First-principles data

Formula; Symmetry; Theory; Unit-cell volume [Å³]; Number of atoms in the cell
BaSiP2; C2/c; r2SCAN+rVV10; 1570; 64